First-principles data

rhombohedral HfSrAs2 (R3m)
functional: r2SCAN+rVV10
DOS at EF with SOC: 0.13 per eV per atom

rhombohedral Ti2ScB2N2 (R-3m), spin-orbit: if heavy
functional: phonons alone in r2SCAN, at 300 K
phonon-limited electrical resistivity at 300 K (r2SCAN, including any spin-orbit correction): 12.89 uOhm cm
electronic mean free path ℓ at T = 300 K from r²SCAN, with any spin–orbit coupling correction included: 12.7 nm

amorphous Si79C21 at 2.414 g/cm³
functional: r2SCAN+rVV10
remark: a learned potential made the glass; this method failed its lab check; its conductivities tend to be low
thermal conductivity (Allen-Feldman, 100 K): 0.397 W/m-K
thermal conductivity (Allen-Feldman, 150 K): 0.554 W/m-K
thermal conductivity (Allen-Feldman, 200 K): 0.650 W/m-K
thermal conductivity (Allen-Feldman, 250 K): 0.708 W/m-K
thermal conductivity (Allen-Feldman, 400 K): 0.789 W/m-K
thermal conductivity (Allen-Feldman, 500 K): 0.810 W/m-K

Co5As (Cmmm)
functional: DFT (r2SCAN)
remark: doubtful: it relaxed to a cell whose proportions differ from the given one's by over 8%
longitudinal sound velocity vl (polycrystalline): 4.761 km/s
shear sound speed (polycrystalline): 2.480 km/s
Debye temperature from elastic constants: 366.5 K

cubic Zn6PdRhBa2 (Fm-3m)
functional: DFT (r2SCAN)
C_abs/V of a small sphere in water (400–700 nm): 14 μm²/μm³
C_abs/V of a small sphere in water (700–1350 nm): 11 μm²/μm³

monoclinic Al3YO6 (C2/c), n-type carriers
functional: HSE06 + SOC
Seebeck coefficient at 600 K and a carrier concentration of 1e+18 cm⁻³: -488 μV K⁻¹
Seebeck coefficient at 600 K and a carrier concentration of 1e+19 cm⁻³: -293 μV K⁻¹
Seebeck coefficient at 600 K and a carrier concentration of 1e+20 cm⁻³: -120 μV K⁻¹

Ga2BN2P (Imm2), +1% uniaxial strain along [001]
functional: PET-MAD-S 1.6 (machine-learned potential)
E_strained − E_unstrained: 0.837 meV/atom
σ_uniaxial (tensile > 0): 2.379 GPa

Sc6Fe2Te (Immm)
functional: DFT (r2SCAN)
DOS at EF with SOC: 0.81 per eV per atom

monoclinic TaSn2Se4Te2 (C2/m), ε_biax = +1% in the (001) plane
functional: DFT (LDA)
theoretical bandgap energy: 0.00 eV

rutile SnO2 (P42/mnm), F replacing O neighboring N replacing O
functional: DFT (r2SCAN)
remark: F_O–N_O(+5) may not be converged; the host may rearrange around F_O–N_O(+5)
metastable trap level Et − Ev (5+/4+): -0.24 eV

monoclinic TaMoO4 (P2/m)
functional: rev-vdW-DF2
largest on-site spin moment: 2.245 Bohr magnetons

rhombohedral NpAg3I8 (R-3m)
functional: r2SCAN+rVV10
cohesive energy Ec: 2.75 eV atom⁻¹
mass density: 6.15 g/cc
formation energy with SOC: -0.581 eV atom⁻¹

rhombohedral Pd4Lu3 (R-3)
functional: DFT (r2SCAN)
reflectivity for light of wavelength 450 nm: 42 %
reflectivity for light of wavelength 550 nm: 45 %
reflectivity for light of wavelength 633 nm: 57 %
reflectivity for light of wavelength 650 nm: 60 %

monoclinic Ba2LiGeH (P21/m)
functional: r2SCAN+rVV10
energy above the convex hull: 49 meV/atom
cohesive energy Ec: 3.05 eV atom⁻¹
mass density: 4.59 g/cc

melt-quenched amorphous Ge–Te–Se (5 at.% Ge, 85 at.% Te and 10 at.% Se)
functional: r2SCAN+rVV10
remark: a learned potential made the glass
constant-volume specific heat (harmonic approximation, 100 K): 0.174 J g⁻¹ K⁻¹
constant-volume specific heat (harmonic approximation, 150 K): 0.191 J g⁻¹ K⁻¹
constant-volume specific heat (harmonic approximation, 200 K): 0.198 J g⁻¹ K⁻¹
constant-volume specific heat (harmonic approximation, 250 K): 0.201 J g⁻¹ K⁻¹
constant-volume specific heat (harmonic approximation, 300 K): 0.203 J g⁻¹ K⁻¹
constant-volume specific heat (harmonic approximation, 400 K): 0.205 J g⁻¹ K⁻¹

orthorhombic Mg3SeS2 (Immm)
functional: GW (G0W0 from r2SCAN)
theoretical bandgap energy: 4.22 eV

orthorhombic C2H8Mn2N2Se2 (Pbca)
functional: r2SCAN+rVV10
number of 2p electrons per nitrogen atom in filled states: 4.0
N 2p-band center vs. VBM (occupied states): -6.42 eV
number of 1s electrons per hydrogen atom in filled states: 0.6
H 1s-band center vs. VBM (occupied states): -6.76 eV
number of 3d electrons per manganese atom in filled states: 5.3
Mn 3d-band center vs. VBM (occupied states): -2.34 eV

orthorhombic Al10Ru2U (Cmcm)
functional: DFT (r2SCAN)
formation energy from the elements: -0.50 eV atom⁻¹

KPb2Br5 (I4/mcm), holes
functional: r2SCAN + SOC
Seebeck coefficient at 900 K and a carrier concentration of 1e+18 cm⁻³: 792 μV K⁻¹
Seebeck coefficient at 900 K and a carrier concentration of 1e+19 cm⁻³: 593 μV K⁻¹
Seebeck coefficient at 900 K and a carrier concentration of 1e+20 cm⁻³: 394 μV K⁻¹
Seebeck coefficient at 900 K and a carrier concentration of 1e+21 cm⁻³: 192 μV K⁻¹

orthorhombic AgLi2NaS2 (Ibam)
functional: DFT (r2SCAN)
effective mass of electrons: 0.60 m₀

cubic Zn2Pu (Fd-3m)
functional: hybrid DFT (HSE06)
magnetic moment: 1.90 μB/atom

tetragonal TiAl3(112)/monoclinic Nb2O5(100) interface
functional: r2SCAN+rVV10
remark: this method failed a lab check: work of separation
W_sep: 1.80 J/m^2

orthorhombic Ti2HfGe (Cmcm)
functional: DFT (r2SCAN)
Vzz(Hf): -14.5 ×10²¹ V/m²
hafnium electric field gradient (EFG) asymmetry parameter: 0.04
absolute value of the nuclear quadrupole coupling constant of hafnium: 1180 MHz
highest zero-field quadrupole resonance frequency of the Hf nuclei: 253 MHz
Vzz(Ge): -1.28 ×10²¹ V/m²
germanium electric field gradient (EFG) asymmetry parameter: 0.36

monoclinic MgYKS3 (P21/m)
functional: hybrid DFT (HSE06)
theoretical minimum direct band gap: 3.75 eV
theoretical band gap including spin-orbit coupling: 3.75 eV